With r2SCAN+rVV10, we obtain for C16H19BrN2O [P-1, #2] an energy above hull of 181 meV/atom, a cohesive energy of 4.77 eV/atom and a density of 1.64 g/cm³.
With r2SCAN+U, we obtain for RbV(SO4)2 [R-3, #148] an energy above hull of 0.0 meV/atom and a density of 3.25 g/cm³.
Calculations on Pb2MgPuO8 [Cmmm, #65] with r2SCAN yield an energy above hull of 55 meV/atom, a cohesive energy of 4.61 eV/atom, a density of 8.25 g/cm³ and a formation energy with spin-orbit coupling of -1.829 eV/atom.
With r2SCAN+rVV10, we obtain for TlLa2CuSe4 [Cmcm, #63] an energy above hull of 20 meV/atom, a cohesive energy of 4.80 eV/atom, a density of 6.32 g/cm³ and a formation energy with spin-orbit coupling of -1.560 eV/atom.
With r2SCAN+rVV10, we obtain for SnB2O3F2 [P31m, #157] an energy above hull of 0.0 meV/atom, a cohesive energy of 5.87 eV/atom, a density of 4.60 g/cm³ and a formation energy with spin-orbit coupling of -2.563 eV/atom.
In experiments on KNaThF6 (P-3), the density is 4.985 g/cm³ (single crystal, calculated from X-ray cell, X-ray diffraction). With r2SCAN, we obtain for KNaThF6 [P-3, #147] an energy above hull of 0.0 meV/atom, a cohesive energy of 5.33 eV/atom, a density of 5.03 g/cm³ and a formation energy with spin-orbit coupling of -3.872 eV/atom.
Calculations on BaEuAl4O8 [Imm2, #44] with r2SCAN yield an energy above hull of 0.0 meV/atom, a cohesive energy of 6.27 eV/atom and a density of 4.52 g/cm³.
With r2SCAN, we obtain for CuCo4FeSe8 [F-43m, #216] an energy above hull of 10 meV/atom, a cohesive energy of 3.76 eV/atom and a density of 6.52 g/cm³.
Calculations on CuNO3 [R-3c, #167] with r2SCAN yield an energy above hull of 164 meV/atom, a cohesive energy of 3.73 eV/atom and a density of 4.20 g/cm³.
Calculations on SiTe [Cmc21] with r2SCAN+rVV10 yield an energy above hull of 39 meV/atom, a cohesive energy of 3.68 eV/atom, a density of 4.51 g/cm³ and a formation energy with spin-orbit coupling of -0.017 eV/atom.
With r2SCAN+rVV10, we obtain for C12H13N3O4 [Cc, #9] an energy above hull of 303 meV/atom, a cohesive energy of 4.84 eV/atom and a density of 1.48 g/cm³.
Experimentally, PtS2 (P-3m1) has a cohesive energy of 4.25 eV per atom (heats of formation), a density of 7.85 g/cm³ (300 K) and a formation enthalpy of -26 kcal/mol, or -0.376 eV/atom (298 K). Calculations on 1T-PtS2 with r2SCAN+rVV10 yield an energy above hull of 0.0 meV/atom, a cohesive energy of 4.54 eV/atom, a density of 7.68 g/cm³ and a formation energy with spin-orbit coupling of -0.447 eV/atom.
Calculations on Pb2MnSnBr8 [P2/m, #10] with r2SCAN+U+rVV10 yield an energy above hull of 56 meV/atom, a density of 5.14 g/cm³ and a formation energy with spin-orbit coupling of -0.943 eV/atom.
Calculations on InF [P63/m, #176] with r2SCAN+rVV10 yield an energy above hull of 125 meV/atom, a cohesive energy of 3.54 eV/atom and a density of 5.13 g/cm³.
With r2SCAN+rVV10, we obtain for LaYS3 [Pnma] an energy above hull of 26 meV/atom, a cohesive energy of 6.04 eV/atom and a density of 4.29 g/cm³.
With r2SCAN+rVV10, we obtain for KCdSeF [P63mc, #186] an energy above hull of 39 meV/atom, a cohesive energy of 3.27 eV/atom and a density of 4.19 g/cm³.